Simulation summary

At the OFR2 level, C2ScTa [R3m] shows a unit cell volume (hexagonal axes) of 145.0 Å³, a number of atoms in the cell of 12 and a volume per atom of 12.08 Å³.

At the r2SCAN+rVV10 level, H12N6O21 [C2] shows a unit cell volume of 773.8 Å³, a number of formula units Z of 2 and a volume per atom of 9.920 Å³.

At the PET-OMAD-S (machine-learned potential) level, AlAs6Ga7P2 [Cm] shows a unit cell volume of 705.9 Å³ and a number of formula units Z of 2.

According to PBEsol, Mo3Au2 [I4/mmm] has a unit cell volume of 159.7 Å³, a number of atoms in the cell of 10 and a volume per atom of 15.97 Å³.